Calculations on LaFe₉Al₂ (P4/mbm, no. 127) with r²SCAN yield an energy above hull of 129 meV/atom, a cohesive energy of 4.44 eV/atom, a states at Fermi level of 0.79 per eV per atom, an unenhanced Sommerfeld coefficient of 22.4 mJ/(mol K²) and a density of 6.68 g/cm³.